Calculated properties

1. AgMgNiF6(001) surface (space group C2/c, No. 15), top layer 3 F, then MgNi, from the bulk band edges: HSE06 CBM depth below vacuum 8.62 eV
2. Ba2YAlO5(100) surface (space group P2_1/c, No. 14), top layer O, then Ba, from the bulk band edges: r2SCAN CBM depth below vacuum 1.51 eV